La6In5Sb [Immm, orthorhombic] by r2SCAN => width of hyperbolic range 0.00 eV, mean interband ε2 from 800 to 2500 nm 33
V6GaSb [Pm-3, cubic] by PET-OMat-S (machine-learned potential) => volume 14.5 Å³/atom
FeCoAl3 [P4mm, tetragonal] by r2SCAN => formation energy -0.32 eV/atom
NbSi2 (0001) deposited on cubic GeTe (111) by r2SCAN+rVV10 with HSE06 band edges (remark: this method failed a lab check: a barrier's change between two metals on one substrate) => electron barrier 0.55 eV, hole barrier -0.26 eV
La2Zn4Ga3Sn [P-4m2], 119Sn Mössbauer spectrum by r2SCAN => isomer shift against CaSnO3 or SnO2 (Sn) 1.93 mm/s, quadrupole splitting (Sn) 1.18 mm/s, field gradient Vzz (Sn) -14.2 ×10²¹ V/m², field gradient's asymmetry (Sn) 0.00
Er3CuSnS7 [P6_3, hexagonal] by r2SCAN => elastic constant (C11) 119 GPa, elastic constant (C12) 44.8 GPa, elastic constant (C13) 48.9 GPa, elastic constant (C33) 88.8 GPa, elastic constant (C44) 31.3 GPa
Ag8Hg3AuGe4Te8S8 [P1] by r2SCAN+rVV10 => density 6.40 g/cm³, energy above competing phases 68 meV/atom, cohesive energy 3.03 eV/atom, states at Fermi level 0.23 per eV per atom
Na4MgSi2Se6 [C2, monoclinic] by r2SCAN => powder d 1.44 pm/V, largest d with pump and harmonic polarised alike 3.03 pm/V, Miller ratio 0.029 pm/V
RbKNa2Se2 [P4mm] by r2SCAN+rVV10 => volume 29.4 Å³/atom
Na2AlBO4 [P21/c] by r2SCAN => theoretical least direct gap 4.46 eV
Zr2TiSe6 [C2/m, monoclinic] by r2SCAN+rVV10 shifted to the HSE06 gap => theoretical onset above band gap 0.41 eV, onset of direct absorption at 10 per μm 1.49 eV, direct absorption at 589 nm 42 per μm, efficiency of an ideal solar cell 0.5 μm thick by direct absorption 15.9 %
BaSrSn2Se4 [P2/m], Ag substituting for Sn (site 1 of 2), 1 in 8 by r2SCAN (remark: doubtful: it includes the strain energy of another functional's geometry) => substitution energy 1.01 eV
YInSn [P3m1, trigonal] by r2SCAN => formation energy -0.50 eV/atom
BiPdTeO6 [P-31c, trigonal] by r2SCAN (remark: In frozen waves, with the same functional and other k-points, the mode nearest to the one at 182 cm⁻¹ lies at 170, so that frequency is doubtful; In frozen waves, with the same functional and other k-points, the mode nearest to the one at 382 cm⁻¹ lies at 358, so that frequency is doubtful) => percent change of axes for 1 percent of volume (a) 0.19, percent change of axes for 1 percent of volume (c) 0.61
K2ZrSi3O9 [P6_3/m, hexagonal] by r2SCAN shifted to the HSE06 gap => refractive index at 589 nm (across c) 1.63, refractive index at 589 nm (along c) 1.66; vs measured: refractive index 1.627 (wadeite, single crystal, at 589 nm, in the basal plane, natural mineral, minor Ti and Na), refractive index 1.655 (wadeite, at 589 nm, along c)
Lu2NiO3(O2) [C2/m] by r2SCAN+U => net magnetic moment 0.00 μB/atom
Na5CuO2Te [P4/mmm, tetragonal] by r2SCAN => distance to the next valence band 0.00 eV
CCl4 [Fdd2, orthorhombic] by PBEsol+D3 => mean electron effective mass 2.30 m_e
TiVNb2O8 [Immm, orthorhombic] by HSE06 (remark: doubtful) => theoretical band gap 0.59 eV
Tl2HgS4 [Pnma, orthorhombic] by HSE06 => theoretical band gap 0.00 eV
α-Na2PtO3 [C2/c], electrons by HSE06 + spin-orbit coupling => Seebeck coefficient at 900 K (doping 1e+18 per cm³) -758 μV/K, Seebeck coefficient at 900 K (doping 1e+19 per cm³) -560 μV/K, Seebeck coefficient at 900 K (doping 1e+20 per cm³) -362 μV/K, Seebeck coefficient at 900 K (doping 1e+21 per cm³) -171 μV/K
Ta5Sb [Cmmm] by r2SCAN => reflectance (450 nm) 48 %, reflectance (550 nm) 54 %, reflectance (633 nm) 59 %, reflectance (650 nm) 60 %
groatite (NaCaMn2(HPO4)2(PO4)), (10-1)-oriented surface, O (out of MnPO2) termination above O, MnPO (out of MnPO2) and O by r2SCAN+U => filled surface states above valence top 0.13 eV, empty surface states below conduction bottom 0.33 eV, tensile surface stress averaged over directions 1.0 N/m
ScInWO6 [P-31c, trigonal] by r2SCAN => energy above hull 34 meV/atom, cohesive energy 6.09 eV/atom, density 6.80 g/cm³, formation energy with spin-orbit coupling -2.595 eV/atom